DFT results

## ZnInGaTe₄ [I4̄]
DFT-HSE06 results
volume of the unit cell (14 atoms): 455.4 Å³
volume per atom: 32.53 Å³

## Mg2ZnO3 [Immm]
PET-OMat-S (machine-learned potential) results
volume of the conventional unit cell: 117.9 Å³
number of formula units Z: 2
volume per atom: 9.828 Å³

## Sr₂GaTaO₆ (strontium gallium tantalate) [I4/m]
r2SCAN+rVV10 results
conventional cell volume (20 atoms): 243.8 Å³

## D019 trititanium aluminide
DFT-PBE results
volume of the conventional unit cell (8 atoms): 133.4 Å³
volume per atom: 16.67 Å³

## PbSnO₃ (lead metastannate) [P4mm]
DFT-PBEsol results
cell volume: 68.98 Å³
number of formula units Z: 1

## rock-salt potassium iodide
r2SCAN-L results
volume of the conventional unit cell (8 atoms): 348.7 Å³

## Mg3NbO4 [I-43m]
DFT-r2SCAN results
unit-cell volume: 629.1 Å³
number of formula units Z: 8
volume per atom: 9.830 Å³

## Mg₂Zn₃S₂Te₃ [R3m]
DFT-PBEsol results
volume of the conventional unit cell (hexagonal axes): 781.7 Å³
number of formula units Z: 3